DFT results

formula	symmetry	theory	volume of the conventional unit cell [Å³]	number of formula units Z
Cs2CrTiCl6	No. 14	r2SCAN+U	578.6	2